When Ag$_2$HgS$_3$SiTe (Cm, #8) is calculated with HSE06+D3, the net magnetic moment is 0.00 μB per formula unit.
We ran r2SCAN meta-GGA on pyrochlore La$_2$O$_7$Sn$_2$ and found that its net magnetic moment is 0.00 μB per formula unit.
When ScNi2Al (Fm-3m) is calculated with DFT (PBE), the net magnetic moment is 0.00 μB per formula unit.
When N$_2$OZn$_2$Zr (P6$_3$mc, #186) is calculated with HSE06 hybrid DFT, the net magnetic moment is 0.00 μB per formula unit.
We ran r2SCAN meta-GGA on Ba2Cd3Sn (Fmmm) and found that its net magnetic moment is 0.00 μB per formula unit.
When CoW (Pm$\bar{3}$m, #221) is calculated with WC (remark: not the ground state), the net magnetic moment is 1.70 μB per formula unit.
When B3 BeS is calculated with r2SCAN+rVV10, the net magnetic moment is 0.00 μB per formula unit.
When B$_6$Co$_2$Pr$_5$ (R$\bar{3}$m, #166) is calculated with r2SCAN meta-GGA (remark: 4f moments left out), the net magnetic moment is 0.00 μB per formula unit.
We ran DFT-LDA on AlCrPt$_2$ (P4/mmm, #123) and found that its net magnetic moment is 0.00 μB per formula unit.
When CaLa4Si3O13 (P-3) is calculated with r2SCAN meta-GGA, the net magnetic moment is 0.00 μB per formula unit.
We ran r2SCAN meta-GGA on GdSiTa (P4/nmm, #129) and found that its net magnetic moment is 7.7 μB per formula unit.
When CsCuNpS$_3$ (Cmcm, #63) is calculated with DFT (PBEsol), the net magnetic moment is 3.0 μB per formula unit.
We ran HSE06 hybrid DFT on MnS (P6$_3$/mmc, #194) and found that its net magnetic moment is 0.00 μB per formula unit.
We ran r2SCAN meta-GGA on H$_5$HfV$_2$ (R3, #146) and found that its net magnetic moment is 0.00 μB per formula unit.
When NaSn (P4/mmm) is calculated with DFT (PBEsol), the net magnetic moment is 0.00 μB per formula unit.
When Li2MnRhF7 (Ima2) is calculated with PBE+U, the net magnetic moment is 0.00 μB per formula unit.
When Cd$_7$MgS$_8$Se$_8$Zn$_8$ (P1, #1) is calculated with r2SCAN meta-GGA, the net magnetic moment is 0.00 μB per formula unit.
We ran HISS on AlS$_4$SrV (P4/nbm, #125) (remark: another spin order may be lower) and found that its net magnetic moment is 2.00 μB per formula unit.
When orthorhombic O$_3$SnSr (Pnma, #62) is calculated with r2SCAN meta-GGA, the net magnetic moment is 0.00 μB per formula unit.
When Al$_3$CuTi$_2$ (R$\bar{3}$m, #166) is calculated with DFT (PBEsol), the net magnetic moment is 0.37 μB per formula unit.
We ran r2SCAN meta-GGA on In$_4$PtY (Cmcm, #63) and found that its net magnetic moment is 0.00 μB per formula unit.
We ran r2SCAN meta-GGA on CNb$_5$Si$_3$ Nowotny phase and found that its net magnetic moment is 0.00 μB per formula unit.
When IrNi5 (Cmmm) is calculated with DFT (PBEsol), the net magnetic moment is 3.00 μB per formula unit.
We ran vdW-DF3-opt2 on Bi$_2$GaO$_6$Sc (R3, #146) and found that its net magnetic moment is 0.00 μB per formula unit.